- Fr2NaMgF6 (Fm-3m): DFT (r2SCAN) E above hull 36 meV atom⁻¹, DOS(E_F) 1.04 per eV per atom, band-structure Sommerfeld coefficient γ_band 24.4 mJ/(mol K²), crystallographic density D_x 6.02 g/cm^3, formation energy E_f calculated with spin–orbit coupling (SOC) -2.919 eV atom⁻¹
- TiV2Al3 (Cmmm): DFT (r2SCAN) atomisation energy per atom 4.50 eV atom⁻¹, DOS(E_F) 0.48 per eV per atom, band-structure Sommerfeld coefficient γ_band 6.78 mJ/(mol K²), crystallographic density D_x 4.20 g/cm^3
- HfThSi2O8 (I-4m2): DFT (r2SCAN) mean linear expansion coefficient α at room temperature 2.912 ppm/K, Grüneisen constant γ at room temperature 0.734, isobaric heat capacity C_p at room temperature 206.3 J/(mol K), S at 298.15 K 199.3 J/(mol K)
- Ni8Te(001) surface (I4/mmm), 7.2 Å thick film: PBEsol+DMFT electronic specific-heat coefficient γ 184.50 mJ/(mol K²)
- MgFe6As4 (P-6m2): PBEsol+DMFT electronic specific-heat coefficient γ 50.25 mJ/(mol K²)
- GeNbS3 (Pnma): r²SCAN+rVV10 E above hull 103 meV atom⁻¹, atomisation energy per atom 4.79 eV atom⁻¹, DOS(E_F) 0.40 per eV per atom, band-structure Sommerfeld coefficient γ_band 4.65 mJ/(mol K²), crystallographic density D_x 3.92 g/cm^3
- Nb2(PO4)3 (C2/c): DFT (r2SCAN) E above hull 0.0 meV atom⁻¹, atomisation energy per atom 5.95 eV atom⁻¹, DOS(E_F) 0.16 per eV per atom, band-structure Sommerfeld coefficient γ_band 6.6 mJ/(mol K²), crystallographic density D_x 3.18 g/cm^3
- Ti3IrTe6 (R-3): DFT (r2SCAN) E above hull 118 meV atom⁻¹, atomisation energy per atom 4.15 eV atom⁻¹, DOS(E_F) 0.53 per eV per atom, band-structure Sommerfeld coefficient γ_band 12.5 mJ/(mol K²), crystallographic density D_x 7.48 g/cm^3, formation energy E_f calculated with spin–orbit coupling (SOC) -0.657 eV atom⁻¹
- Ba8IrAu3 (C222): DFT (r2SCAN) E above hull 0.0 meV atom⁻¹, atomisation energy per atom 3.31 eV atom⁻¹, DOS(E_F) 0.55 per eV per atom, band-structure Sommerfeld coefficient γ_band 15.5 mJ/(mol K²), crystallographic density D_x 5.39 g/cm^3, formation energy E_f calculated with spin–orbit coupling (SOC) -0.489 eV atom⁻¹
- Ni3AuSb8 (R-3), (0001) surface, 3.6 Å film: PBEsol+DMFT electronic specific-heat coefficient γ 26.82 mJ/(mol K²)
- ScTi3N4 (Cmmm): r²SCAN, quasi-harmonic to first order, at constant pressure, with the electrons' part, if any C_P (r²SCAN, T = 300 K) 152.0 J/(mol K)
- HfNi2Si2 (I4/mmm), +0.75% axial strain in the [100] direction: PBEsol+DMFT electronic specific-heat coefficient γ 5.655 mJ/(mol K²)
- Sr2CuN2 (I4/mmm): DFT (r2SCAN) E above hull 42 meV atom⁻¹, atomisation energy per atom 3.98 eV atom⁻¹, DOS(E_F) 0.43 per eV per atom, band-structure Sommerfeld coefficient γ_band 5.05 mJ/(mol K²), crystallographic density D_x 4.85 g/cm^3
- La2Ge (P-62m): DFT (r2SCAN) E above hull 24 meV atom⁻¹, atomisation energy per atom 4.66 eV atom⁻¹, DOS(E_F) 0.70 per eV per atom, band-structure Sommerfeld coefficient γ_band 4.92 mJ/(mol K²), crystallographic density D_x 6.30 g/cm^3
- Sc3Zr3PdTe2 (P-62m): DFT (r2SCAN) E above hull 60 meV atom⁻¹, atomisation energy per atom 4.94 eV atom⁻¹, DOS(E_F) 0.95 per eV per atom, band-structure Sommerfeld coefficient γ_band 20.16 mJ/(mol K²), crystallographic density D_x 6.56 g/cm^3, formation energy E_f calculated with spin–orbit coupling (SOC) -0.733 eV atom⁻¹
- Ni2Cu3 (R-3m): DFT (r2SCAN) E above hull 29 meV atom⁻¹, atomisation energy per atom 4.17 eV atom⁻¹, DOS(E_F) 0.53 per eV per atom, band-structure Sommerfeld coefficient γ_band 6.25 mJ/(mol K²), crystallographic density D_x 9.33 g/cm^3